Computed values

Within DFT-PBEsol, Nb₂Co₂GaBi (I-42d, tetragonal) (remark: doubtful: two programs disagree under PBEsol) is found to have an electron effective mass m* of 0.27 m0.
Within r2SCAN+U, Li₄FeSbO₆ (C2, monoclinic) is found to have an rms displacement of Sb along the a axis at 298 K of 0.058 Å, a Sb rms displacement from equilibrium along b, ⟨u_b²⟩^(1/2), at 298 K of 0.057 Å, an rms displacement of Sb along c at 298 K of 0.066 Å, an rms displacement of O along the a axis at 298 K of 0.077 Å, an O rms displacement from equilibrium along b, ⟨u_b²⟩^(1/2), at 298 K of 0.076 Å and an rms displacement of O along c at 298 K of 0.079 Å.